DFT results

Tc$_{12}$NaBr$_{25}$ in P$\bar{1}$
functional: r2SCAN+rVV10
intralayer electron effective mass: 5.4 m_0
electron density-of-states effective mass: 5.6 m_0
effective density of states for electrons at T = 300 K: 3.3e+20 cm⁻³
energy separation to the next conduction band: 0.00 eV
hole eff. mass: 4.1 m_0
in-plane hole mass: 2.8 m_0

Gd2WO6 in P212121, (010) surface, ending in Gd over O, from the bulk band edges
functional: HSE06
surface ionization potential: 7.8 eV

FeMnBiSrO$_{6}$ in R3
functional: r2SCAN+U
largest phonon frequency in the Brillouin zone: 704 cm^-1
⟨ω$_{ph}$⟩: 316 cm^-1
Debye characteristic temperature from the first moment of the phonon spectrum: 607 K
zero-point vibrational energy (ZPVE): 58.8 meV per atom
constant-volume specific heat capacity at 298 K: 0.399 J/(g K)

In$_{2}$Zn$_{2}$CdO$_{6}$ in R3m
functional: MACE-MPA-0 (machine-learned potential)
lowest optical-branch frequency at the BZ center (negative for an imaginary mode): 44.65 cm^-1

In$_{2}$TeSe$_{2}$ in I4$_{1}$md
functional: r2SCAN+rVV10
electron effective mass m*: 0.21 m_0

Zn$_{2}$AgCa$_{2}$P$_{3}$ in P6$_{3}$/mmc
functional: HSE06
theoretical lowest direct bandgap: 0.31 eV
theoretical E$_{g}$^SOC: 0.31 eV
theoretical lowest direct bandgap including spin-orbit interaction: 0.31 eV

PtCo$_{3}$Sc$_{4}$ in R$\bar{3}$m
functional: r2SCAN
average Bader volume per Sc atom: 10.6 Å³
average Bader volume per Co atom: 19.9 Å³
average Bader volume per Pt atom: 27.2 Å³

InAlCrF6 in C2
functional: r2SCAN+U
band-gap shift per unit pressure: -11.1 meV/GPa
theoretical band gap volume deformation potential: 0.35 eV
theoretical derivative of the smallest direct gap with respect to ln V: 0.43 eV
d ln μ/d ln V of the magnetic moment μ: 0.01
bulk modulus: 31.8 GPa